DFT results

formula  symmetry  case  method  binding energy of a single interstitial He atom [eV]  relaxation volume Ω_rel of an interstitial helium atom [Å^3]  change in the cell's net magnetic moment due to a single helium interstitial [μB]
monoclinic palladium boride (Pd5B)  P21/c, no. 14  He at an interstitial site (He_{i})  r²SCAN  -3.05  9.4  0.00